Computed values

| crystal | symmetry | system | functional | remark | result |
|---|---|---|---|---|---|
| orthorhombic Sr2AgAs | Amm2 | - | r2SCAN+rVV10 | - | wavelength of the reflectance dip 420 nm; minimum reflectance of the dip 33 % |
| orthorhombic potassium zinc phosphate | Pna2_1 | - | r2SCAN | signs depend on the cell's orientation | d32 coefficient for second-harmonic generation 0.86 pm/V; d33 coefficient for second-harmonic generation -0.72 pm/V; d31 coefficient for second-harmonic generation -0.22 pm/V |
| CaRh2B2 | Fddd | at 600 K | r2SCAN | metallic, and in good metals electrons carry most of the heat; by r2SCAN, their part is 19 W/(m K) at 300 K; the lattice part leaves out scattering by electrons, so may be too high | κL 6.6 W/mK; lattice thermal conductivity κl in the absence of isotopic disorder 6.7 W/mK; κL at 100 nm grain size 4.9 W/mK; phononic thermal diffusivity 2.4 mm²/s; volumetric specific heat at constant volume 2.71 MJ/(m³ K); Cv-weighted anharmonic phonon linewidth as % of frequency 2.5 |
| Ti5Mn4 | C2/m | - | r2SCAN | - | volume 14 A^3/atom |
| orthorhombic LaTmSc2O6 | Pmc2_1 | - | r2SCAN | - | r2SCAN electronic dielectric constant 4.48 |
| orthorhombic La3AsTe6 | Cmc2_1 | - | HSE06 | - | computed smallest direct band-gap energy Eg,dir 1.17 eV; computed band gap including spin-orbit coupling 0.98 eV; computed spin-orbit-corrected direct band-gap energy 1.11 eV |
| orthorhombic potassium calcium fluoride | Pnma | - | r2SCAN | - | Ca–F nearest-neighbor distance 2.24 Å; K–F nearest-neighbor distance 2.65 Å |
| cubic Nb7Co | Pm-3 | - | MACE-MPA-0 (machine-learned potential) | - | lowest optical phonon frequency at Γ (imaginary shown as negative) 111.7 cm^-1 |
| orthorhombic Cu2SiS3 | Cmc2_1 | Sn incorporated on the Cu sublattice, 1 out of 12 | r2SCAN | - | substitution energy E_sub 2.6 eV |
| trigonal Sc6C2S | P-31m | - | r2SCAN | - | reflectivity for light of wavelength 450 nm 30 %; reflectivity for light of wavelength 550 nm 30 %; reflectivity for light of wavelength 633 nm 33 %; reflectivity for light of wavelength 650 nm 35 % |
| (101)-oriented D022 VPd3 surface | I4/mmm | terminated by half a layer of Pd over Pd and V | r2SCAN | - | V magnetic moment (topmost sites, within atomic spheres) 1.86 μ_B |
| monoclinic Ag2HgZrS2Te2 | C2 | - | PET-MAD-S 1.6 (machine-learned potential) | without LO-TO splitting | highest-frequency Γ mode without LO–TO splitting 357 cm^-1 |
| Ba2SrUO6 | P21/c | electrons | HSE06 + SOC | The electrons are so heavy that they may hop rather than move in bands, which the calculation assumes | largest ratio of power factor to scattering time at 300 K 0.66 ×10¹⁰ W/(m K² s); largest ratio of power factor to scattering time at 600 K 0.38 ×10¹⁰ W/(m K² s); largest ratio of power factor to scattering time at 900 K 0.26 ×10¹⁰ W/(m K² s) |
| tetragonal zinc aluminum selenide | I-42m | (110) in-plane biaxial strain of -2% | r2SCAN | - | strain energy Es 6.829 meV atom⁻¹; average in-plane normal stress (+ tensile, − compressive) -2.348 GPa |
| melt-quenched amorphous Si35Ge31Se34 | - | - | r2SCAN+rVV10 | a learned potential made the glass; its conductivities tend to be high | Cahill–Pohl κ_min at 300 K 0.55 W/mK; Cahill-Pohl minimum thermal conductivity at high temperature 0.58 W/mK; longitudinal sound velocity vl 4.04 km s⁻¹; shear wave speed 2.36 km s⁻¹ |
| rhombohedral GdCuO2 | R-3m | T = 600 K | r2SCAN | - | cutoff frequency for 50% of the phonon heat transport 45 cm^-1; cutoff frequency for 90% of the phonon heat transport 122 cm^-1 |
| tetragonal CeAg2Ge2 | I4/mmm | - | r2SCAN | - | occupation n_4s per Ge atom 1.4; occupied Ge 4s band center relative to the Fermi level -9.08 eV; occupation n_4p per Ge atom 3.1; occupied Ge 4p band center relative to the Fermi level -3.16 eV |
| G-phase MnAl12 | - | - | SevenNet-l3i5 (machine-learned potential) | - | heat of formation -0.1 eV/atom |
| monoclinic Cd4SSeTe2 | Cm | - | HSEsol | - | polycrystalline transverse sound velocity 1.701 km s⁻¹; elastic Debye temperature θD 183.4 K |
| tetragonal Mg6ZnCrO8 | P4/mmm | - | r2SCAN+U | - | highest spin moment in any atom-centred sphere 3.20 μ_B |
| Sr4PtAsO | I4mm | - | r2SCAN+rVV10 | - | interband contribution to ε2 at 0.5 eV 2.7; interband contribution to ε2 at 0.75 eV 3.2; interband contribution to ε2 at 1 eV 4.4; interband contribution to ε2 at 1.25 eV 5.4; interband contribution to ε2 at 1.5 eV 3.3; interband contribution to ε2 at 2 eV 6.9 |
| cubic CrMnFeAs | F-43m | - | r2SCAN | - | occupation n_4s per As atom 1.6; occupied As 4s band center relative to the Fermi level -13.07 eV; occupation n_4p per As atom 3.8; occupied As 4p band center relative to the Fermi level -5.64 eV |
| tetragonal YZn2Ga2 | I4/mmm | under an applied pressure of 1.5 GPa | PBEsol | - | lowest optical phonon frequency at Γ (imaginary shown as negative) 78.86 cm^-1 |
| Ce2Pd2Pb | P4/mbm | (100) surface, 3.9 Å film | WC | - | computed band gap 0.0 eV |